DFT results

* Sr2AlTaO6 (space group P4/mmm): HSE06 computed direct band gap 3.06 eV, bandgap calculated with spin–orbit coupling (SOC) 2.44 eV, computed min. direct gap (incl. SOC) 3.03 eV
* thallium(I) metaborate (TlBO$_2$) (space group R-3c), (0001) face: r²SCAN+rVV10 specific surface energy 0.23 J/m^2
* Ba$_2$GeTe$_5$ (space group Pnma): r²SCAN+rVV10 average Bader charge of Ba 1.40 e, average Bader charge of Ge 0.43 e, average Bader charge of Te -0.64 e
* ZrTaRu2 (space group P4/mmm): PBEsol+DMFT computed band gap 0.00 eV
* amorphous Ta2O5, Br on O's site: HSE06 (remark: this method missed its lab check; a learned potential made the glass; only 2 of 6 sites gave a value) standard deviation over sites of the vertical charge transition level above the VBM, charge -1 to 0 0.05 eV
* NbAgCo$_3$Ni (space group R3m), +1.5% (0001) biaxial strain: vdW-DF-cx magnetic moment per atom 0.45 μ_B/atom
* ordered Sr$_{0.5}$Ca$_{0.5}$Mg$_2$Pt (space group Amm2): r²SCAN R(450 nm) 55 %, R(550 nm) 59 %, R(633 nm) 66 %, R(650 nm) 67 %
* Zn0.625Mg0.375Al2O4 (space group Fd-3m), random alloy: HSE06 bandgap calculated with spin–orbit coupling (SOC) 6.33 eV, computed band gap bowing parameter 0.45 eV
* LaPdScTe$_3$ (space group P2$_1$/m), hole transport: HSE06 + spin-orbit coupling 600 K Seebeck coefficient when doped to 1e+18 carriers per cubic centimeter -8 μV K⁻¹, 600 K Seebeck coefficient when doped to 1e+19 carriers per cubic centimeter 2 μV K⁻¹, 600 K Seebeck coefficient when doped to 1e+20 carriers per cubic centimeter 63 μV K⁻¹, 600 K Seebeck coefficient when doped to 1e+21 carriers per cubic centimeter 12 μV K⁻¹
* ordered AgSn$_{0.5}$Ge$_{0.5}$S$_2$ (space group Pmn2$_1$), sulfur-site nitrogen, at (0, 0.66, 0.61), Wyckoff 2a: r²SCAN with HSE06 band edges ZPL energy for electron capture by the 0 charge state 1.84 eV, relaxation energy for electron capture in charge state 0 0.36 eV, mean energy of the phonons coupled to electron capture by a center of charge 0 34 meV, lower-bound estimate of the Huang–Rhys parameter S for electron trapping in charge state 0 10.6, classical barrier height E$_b$ for radiationless electron capture at defect charge 0 1.53 eV, emission peak energy for radiative electron capture in charge state 0 1.48 eV
* La$_2$Co$_5$Ni$_5$ (space group Pmmm): r²SCAN + spin-orbit coupling spin contribution to the magnetization 0.66 T
* alpha-AlF3 (space group R-3c), interstitial Cu: r²SCAN with HSE06 band edges ZPL energy for electron capture by the +2 charge state 7.68 eV, relaxation energy for electron capture in charge state +2 1.91 eV, mean energy of the phonons coupled to electron capture by a center of charge +2 60 meV, lower-bound estimate of the Huang–Rhys parameter S for electron trapping in charge state +2 31.7, classical barrier height E$_b$ for radiationless electron capture at defect charge +2 4.34 eV, emission peak energy for radiative electron capture in charge state +2 5.76 eV
* Ba$_{12}$FeSi$_3$S$_{20}$ (space group Pm): r²SCAN+rVV10 band gap pressure coefficient -8.9 meV/GPa, computed change in band gap per unit volumetric strain 0.40 eV, computed logarithmic volume derivative of the minimum direct bandgap 0.37 eV, relative change in magnetic moment per unit volumetric strain, (dM/M)/(dV/V) 0.26, K 45.5 GPa
* Ca$_2$YAgTe$_4$ (space group P2/m): r²SCAN+rVV10 electric field gradient V$_{zz}$ at Ag 2.65 ×10²¹ V/m², η of the EFG at Ag 0.08, electric field gradient V$_{zz}$ at Y -2.44 ×10²¹ V/m², η of the EFG at Y 0.05
* Y$_2$InAlC (space group P4/mmm): r²SCAN electric field gradient V$_{zz}$ at Y -13.6 ×10²¹ V/m², η of the EFG at Y 0.08, electric field gradient V$_{zz}$ at In 0.39 ×10²¹ V/m², η of the EFG at In 0.00, magnitude of e²qQ/h at the In site 7.25 MHz, highest NQR transition frequency for In 1.21 MHz
* ZrTiRuN$_3$ (space group P312): GGA-PBEsol (remark: without LO-TO splitting) highest Γ-point phonon frequency 630 cm^-1
* KTiTaO$_5$ (space group Pnma): HSE06 ΔH$_f$ -2.92 eV per atom
* Sc4SiPTe2 (space group P2/m, No. 10): r²SCAN ΔH$_f$ -1.33 eV per atom
* Bi2TeS5 (space group Cmcm): r²SCAN + spin-orbit coupling (remark: The undoped crystal's own electrons and holes change the coefficient by 10 μV/K or more up to 10¹⁹ per cm³ at 600 K and up to 10²⁰ at 900 K, and the second set's often at heavier doping and lower temperature too. Those values, of which some even have their sign reversed, hang on the gap, and on giving electrons and holes the same relaxation time. r2SCAN usually makes a gap too narrow. HSE06 gives these bands a gap of 0.59 eV) S$_a$ (undoped, 300 K) -412 μV K⁻¹, S$_a$ (undoped, 600 K) -261 μV K⁻¹, S$_a$ (undoped, 900 K) -206 μV K⁻¹, thermoelectric power of the undoped crystal parallel to the b axis at 300 K 274 μV K⁻¹, thermoelectric power of the undoped crystal parallel to the b axis at 600 K 213 μV K⁻¹, thermoelectric power of the undoped crystal parallel to the b axis at 900 K 199 μV K⁻¹
* TiAgAl$_5$ (space group P4/mmm): SevenNet-0 (machine-learned potential) softest optical mode frequency at q = 0 (negative if unstable) 77.53 cm^-1
* Ti$_3$S (space group P4/nmm): GGA-PBEsol magnetic moment per atom 0.00 μ_B/atom
* ordered LaTa$_{0.5}$Nb$_{0.5}$O$_4$ (space group P2), oxygen-site phosphorus (site 1 of 4), 6.25% P doping: GGA-PBEsol net spin magnetic moment per cell 1 Bohr magnetons, largest single-site spin moment (m$_{max}$) 0.289 Bohr magnetons
* Sr$_2$La$_2$MgMnO$_8$ (space group C2/m): r²SCAN+U shifted to the HSE06 gap computed offset of the absorption onset above the band gap 0.40 eV, photon energy hν at the 10 per micron onset of direct absorption 3.31 eV, 589 nm absorption coefficient due to k-conserving transitions 0.00 per μm, ideal solar cell efficiency for a 0.5 μm thick absorber with direct absorption only 6.2 %
* Ca2WO5 (space group C2): r²SCAN electron Fröhlich coupling constant 4.82, electron-polaron binding energy E$_b$ 390 meV, hole Fröhlich coupling constant 4.59, stabilisation energy of the hole polaron 365 meV, effective longitudinal optical phonon frequency 75 meV
* La$_2$Pd$_4$Al$_3$Si (space group P-4m2), +0.8% (100) biaxial strain: GGA-PBEsol (remark: doubtful) electronic DOS in a window of about ±0.2 eV centered on the Fermi energy 0.647 states/eV per atom
* Rh$_4$PtAl$_5$ (space group P4/mmm): r²SCAN single-crystal elastic constant C11 249 GPa, single-crystal elastic constant C12 225 GPa, single-crystal elastic constant C13 171 GPa, single-crystal elastic constant C33 294 GPa, single-crystal elastic constant C44 114 GPa, single-crystal elastic constant C66 118 GPa
* diamond cubic Si (space group Fd-3m), Ba on Si's site: r²SCAN with HSE06 band edges (2+/+) thermodynamic transition level above the valence band edge 0.03 eV, (2+/+) thermodynamic transition level below the conduction band edge 1.11 eV
* Sr$_2$Ti$_2$As$_2$OF$_2$ (space group I4/mmm): r²SCAN shifted to the HSE06 gap n$_o$(589 nm) 2.76, refractive index n$_c$ at 589 nm 2.85
* C$_{12}$H$_{15}$ClN$_2$OS (space group P-1): r²SCAN+rVV10 average electron effective mass 15.00 m₀
* BaPbScNbO$_6$ (space group R3): SevenNet-0 (machine-learned potential) (remark: without LO-TO splitting) highest Γ-point phonon frequency 754 cm^-1
* Ni$_3$CoInBi (space group P-6m2): LDA volume 13.6 Å3/atom
* magnesium orthogermanate (Mg$_2$GeO$_4$) (space group Pnma): r²SCAN high-frequency dielectric constant 3.00, lattice contribution to the permittivity ε$_{latt}$ 4.49, index of refraction (n) 1.73, optical birefringence 0.073, electronic zero-frequency reflectivity R(0) 0.072, optical polarizability 7.27 Å³ per formula unit; vs observed: refractive index = 1.717 (olivine, at 589 nm, middle principal value)